(110) Rb3MnH5 surface [I4/mcm, tetragonal], outermost layer Rb2H2, subsurface Rb, from the bulk band edges
functional: HSE06
surface ionisation energy: 4.5 eV

LiPd6Te [I4/mmm, tetragonal]
functional: r2SCAN
E_surf for the lowest-energy termination of the most easily formed face: 0.40 J/m²